Calculated properties

r²SCAN run on rhombohedral GaInMg3O6 (R3m) finished: shear modulus = 58.8 GPa, Young's modulus = 156 GPa, Poisson ratio = 0.33, density = 4.55 g/cm³, hydrostatic bulk modulus = 150 GPa, universal anisotropy index = 0.10